{"compound": "Nb₂Mo₂CN₃", "space_group": "P2/m, no. 10", "method": "r2SCAN+rVV10", "unit cell volume [Å³]": 82.51, "number of atoms in the cell": 8}